First-principles data

TlPbBiF6 (space group P-3) by r²SCAN => net magnetisation per formula unit 0.00 μ_B